Task: estimate the r²SCAN+rVV10 result for Th2PoTe (space group Fm-3m).
Answer: conventional cell volume (16 atoms) 470.4 Å³ and volume per atom 29.40 Å³

Q: What does r²SCAN give for CdNaAs (space group Pnma)?
A: The volume of the unit cell (Z = 4) is 271.8 Å³.

Q: What does r²SCAN give for Al2In2Y3 (space group C2/m)?
A: The unit cell volume (Z = 2) is 350.7 Å³.

Task: estimate the SevenNet-l3i5 (machine-learned potential) result for NaClF2 (space group R-3m).
Answer: unit cell volume (hexagonal axes, Z = 3) 214.0 Å³

Q: What does r²SCAN give for SiO2 (space group Cc)?
A: The unit cell volume is 361.3 Å³ and the number of formula units Z is 8.

Q: What does PBE give for PbSrRb2Br6 (space group P21/c)?
A: The conventional cell volume (Z = 2) is 799.0 Å³.

Task: estimate the r²SCAN+rVV10 result for NbVCSe2 (space group P3m1).
Answer: cell volume V 80.70 Å³ and number of formula units Z 1

Q: What does PBE+U give for HfCoLi2F8 (space group I-4)?
A: The conventional cell volume is 262.6 Å³ and the number of atoms in the cell is 24.

Task: estimate the r²SCAN+rVV10 result for Co4CuTa (space group F-43m).
Answer: unit cell volume (24 atoms) 286.6 Å³ and volume per atom 11.94 Å³

Task: estimate the r²SCAN+rVV10 result for Nb6ErCsBr18 (space group P-31c).
Answer: unit cell volume 1471 Å³, number of atoms in the cell 52 and volume per atom 28.29 Å³

Task: estimate the r²SCAN+D3(BJ)-ATM result for V3Ba2O9 (space group P21).
Answer: unit-cell volume (Z = 2) 410.8 Å³ and volume per atom 14.67 Å³

Q: What does r²SCANh give for PdBiO2Br (space group I4mm)?
A: The unit cell volume (10 atoms) is 185.5 Å³ and the volume per atom is 18.55 Å³.

Task: estimate the MACE-MPA-0 (machine-learned potential) result for Sn3ZrO8 (space group Cm).
Answer: cell volume 353.3 Å³ and number of formula units Z 2

Task: estimate the r²SCAN result for YFeSi (space group P-62m).
Answer: unit cell volume 164.7 Å³ and number of atoms in the cell 9

Task: estimate the r²SCAN+rVV10 result for kesterite ZnCu2GeTe4.
Answer: volume of the conventional unit cell 428.0 Å³, number of formula units Z 2 and volume per atom 26.75 Å³

Q: What does PBEsol give for AgHf4C2S (space group P-6m2)?
A: The unit cell volume (Z = 1) is 123.1 Å³.

Q: What does PBEsol give for ordered Sn0.5Ge0.25Si0.25O2 (space group Cmm2)?
A: The unit cell volume (24 atoms) is 248.0 Å³ and the volume per atom is 10.33 Å³.

Q: What does r²SCAN+rVV10 give for NaAg2NpCl8 (space group P-1)?
A: The cell volume V is 309.5 Å³, the number of atoms in the cell is 12 and the volume per atom is 25.79 Å³.

Task: estimate the PET-OMAD-S+D3(BJ) (machine-learned potential) result for CdLiAgSiSe4 (space group I-4).
Answer: cell volume V 370.0 Å³ and number of atoms in the cell 16

Task: estimate the PET-OMat-S (machine-learned potential) result for ZnAuPdMg (space group F-43m).
Answer: volume of the conventional unit cell (Z = 4) 256.7 Å³

Q: What does PBE+D3(BJ) give for Ga2PAs (space group P3m1)?
A: The cell volume (12 atoms) is 260.3 Å³.

Task: estimate the r²SCAN result for ScTb3S6 (space group R3).
Answer: cell volume (hexagonal axes) 732.6 Å³ and number of formula units Z 3

Task: estimate the r²SCAN result for CaPdAlSi2 (space group I-4m2).
Answer: unit cell volume (10 atoms) 175.2 Å³

Task: estimate the r²SCAN result for Sc2ZrAg (space group P4/mmm).
Answer: cell volume V (Z = 1) 87.48 Å³